SnLaSbO6 [P312, trigonal] | r2SCAN meta-GGA | cell volume (9 atoms): 128.7 Å³ | volume per atom: 14.30 Å³
tin(II) oxide [F-43m, cubic] | DFT-LDA | volume of the unit cell (8 atoms): 152.6 Å³
HfV4O6 [Pnma] | r²SCAN+U | unit cell volume (44 atoms): 483.6 Å³
GaInPAs [Pmm2, orthorhombic] | DFT-LDA | unit cell volume (4 atoms): 93.76 Å³
stannite copper cadmium tin selenide | HSE06 hybrid DFT | unit cell volume (Z = 2): 397.4 Å³
Co2Fe2VO6(PO4) [C2] | r²SCAN+U | unit cell volume: 369.3 Å³ | number of formula units Z: 2
Ir2BaB2 [I4/mmm, tetragonal] | PET-OMat-S (machine-learned potential) | unit-cell volume (Z = 2): 182.8 Å³
anatase titanium(IV) oxide | optB88-vdW | volume of the unit cell (12 atoms): 139.0 Å³
Sb2TeS5 [Cmcm] | r²SCAN+D4 | unit cell volume (32 atoms): 961.3 Å³
Ir3Nb [Pm-3m, cubic] | r2SCAN meta-GGA | unit cell volume: 59.28 Å³ | number of formula units Z: 1 | volume per atom: 14.82 Å³
ScZr3P2 [I4mm] | HSE06 hybrid DFT | cell volume V (12 atoms): 219.9 Å³
FePtNi2 [Pmm2] | EAM (force field) | unit-cell volume (12 atoms): 141.0 Å³
alpha-Sn [Fd-3m] | PET-OMat-S (machine-learned potential) | unit cell volume (8 atoms): 294.6 Å³
Li4NaI5 [I4/mmm, tetragonal] | r²SCAN+rVV10 | volume of the conventional unit cell: 558.4 Å³ | number of atoms in the cell: 20 | volume per atom: 27.92 Å³
LiNO3 [R-3c] | HSE06 hybrid DFT | volume of the conventional unit cell (hexagonal axes): 291.7 Å³ | number of formula units Z: 6 | volume per atom: 9.725 Å³
C7H7Cl2CuNO [P-1, triclinic] | r²SCAN+rVV10 | unit cell volume (Z = 2): 413.1 Å³
Pb5SnO8 [P2/m, monoclinic] | r2SCAN meta-GGA | conventional cell volume (14 atoms): 230.7 Å³
LuInSe2 [R-3m] | r²SCAN+rVV10 | unit cell volume (hexagonal axes): 322.8 Å³ | number of atoms in the cell: 12
AuNa3Te2 [I4132, cubic] | HSE06 hybrid DFT | volume of the unit cell: 1485 Å³ | number of atoms in the cell: 48 | volume per atom: 30.94 Å³
InHfTi [P4/nmm, tetragonal] | r2SCAN meta-GGA | unit cell volume: 128.0 Å³ | number of atoms in the cell: 6
Ru4Co25 [I-43m, cubic] | r2SCAN meta-GGA | unit cell volume: 656.0 Å³ | number of atoms in the cell: 58
Nb8O7N9 [P1, triclinic] | r2SCAN meta-GGA | volume of the conventional unit cell (24 atoms): 258.7 Å³
AlCdBr5 [Immm, orthorhombic] | HSE06 hybrid DFT | unit cell volume: 426.4 Å³ | number of atoms in the cell: 14
Ni3Si [Pm-3m] | r²SCAN+rVV10 | unit cell volume: 41.26 Å³ | number of formula units Z: 1 | volume per atom: 10.31 Å³
LiPdAl2 [Fm-3m] | optB88-vdW | unit-cell volume (Z = 4): 227.3 Å³
Ni4LuAs2 [P42/mnm, tetragonal] | GGA-PBEsol | cell volume V: 186.7 Å³ | number of formula units Z: 2
Co10Ni5Pt [Immm] | GGA-PBEsol | unit cell volume: 343.1 Å³ | number of atoms in the cell: 32
PdAsSe [P213, cubic] | GGA-PBEsol | unit cell volume: 224.4 Å³ | number of formula units Z: 4 | volume per atom: 18.70 Å³
Zn4SeS2Te [Cm] | r²SCAN+D3(BJ)-ATM | cell volume: 355.8 Å³ | number of atoms in the cell: 16 | volume per atom: 22.24 Å³
Ga3AlP3Sb [R3m] | r2SCAN meta-GGA | cell volume V (hexagonal axes): 536.0 Å³ | number of atoms in the cell: 24
Sr2SiGeN4 [I-4, tetragonal] | TM | cell volume V: 218.1 Å³ | number of formula units Z: 2
GaLuBaO2S2 [Pnma, orthorhombic] | r²SCAN+rVV10 | unit cell volume: 592.5 Å³ | number of formula units Z: 4 | volume per atom: 21.16 Å³